Calculated properties

r²SCAN run on CaMg2OsH8 in P-3m1 finished: electron effective mass mn* (density of states) = 1.7 mₑ, conduction band effective density of states Nc at 300 K = 5.6e+19 cm^-3, energy separation to the next conduction band = 0.96 eV, hole eff. mass = 1.4 mₑ, density-of-states mass md* for holes = 3.0 mₑ, effective density of states for holes at T = 300 K = 1.3e+20 cm^-3
r²SCAN run on Hf₂V₃Fe intermetallic in P6₃/mmc, #194 finished: cell volume per atom = 15.4 Å3/atom
r2SCAN+D4 run on CoNb2O6 in Pbcn finished: magnetic moment per atom = 0.33 μB/atom
HSE06 run on Bi2 S2 Te1 in I4/mmm, #139 (remark: without LO-TO splitting) finished: highest Γ-point phonon frequency = 298 cm^-1
r2SCAN+rVV10 run on Rb₂KInSb₂ (rubidium potassium indium antimonide) in Ibam, #72, 121Sb Mössbauer effect finished: isomer shift (IS) at the Sb site relative to InSb = 0.46 mm/s, electric quadrupole interaction parameter eQV_zz for antimony = 11.53 mm/s, EFG Vzz (Sb) = -26.3 ×10²¹ V/m², asymmetry parameter η of the Sb EFG tensor = 0.14
r2SCAN+rVV10 run on Pa1 Po2 in Immm, #71 finished: density of states at the Fermi level = 0.51 per eV per atom
r²SCAN run on BaFe₂P₂ (barium iron phosphide) in I4/mmm, #139, neutral point defect v_{P}, P-rich limit finished: unrelaxed defect formation energy = 3.86 eV, net magnetic moment change Δμ = 0.0 μ_B
r2SCAN+D4 run on Al1 B1 Ga4 N6 in R3, #146 finished: calculated band-gap energy = 3.27 eV